Simulation summary

Q: What does r2SCAN give for SrHOCl (P6₃mc)?
A: The volume of the unit cell (8 atoms) is 148.5 Å³.

Task: estimate the r2SCAN result for Ti₄MoRe₅ (P4/mmm).
Answer: unit cell volume (Z = 1) 150.1 Å³

Task: estimate the MACE-MPA-0+D3(BJ) (machine-learned potential) result for InLuO₃ (R32).
Answer: cell volume V (hexagonal axes) 398.0 Å³ and number of atoms in the cell 30

Q: What does r2SCAN give for ZrTiO4 (Pmmm)?
A: The conventional cell volume (12 atoms) is 140.7 Å³.

Q: What does r2SCAN give for NaHF2 (I4/mcm)?
A: The unit cell volume is 152.3 Å³, the number of atoms in the cell is 16 and the volume per atom is 9.520 Å³.

Task: estimate the PBEsol result for TaP (P6̄2m).
Answer: volume of the unit cell (Z = 3) 105.3 Å³

Task: estimate the MACE-MPA-0 (machine-learned potential) result for FeBC (P6̄m2).
Answer: unit cell volume (3 atoms) 24.24 Å³ and volume per atom 8.080 Å³

Task: estimate the r2SCAN result for Ba₄N₂FCl (R3̄m).
Answer: unit-cell volume (hexagonal axes) 606.7 Å³ and number of formula units Z 3

Task: estimate the r2SCAN+rVV10 result for AgHgSI (P2₁2₁2₁).
Answer: volume of the unit cell 461.3 Å³ and number of atoms in the cell 16

Task: estimate the PBEsol result for TiO₂ (Pnma).
Answer: volume of the unit cell (Z = 4) 198.1 Å³ and volume per atom 16.51 Å³

Q: What does N12 give for InGa₅As₃Sb₃ (P3m1)?
A: The unit cell volume is 318.1 Å³ and the number of atoms in the cell is 12.

Q: What does SevenNet-0 (machine-learned potential) give for Rh₂PtAl₃ (P4/mmm)?
A: The unit cell volume is 83.20 Å³ and the number of formula units Z is 1.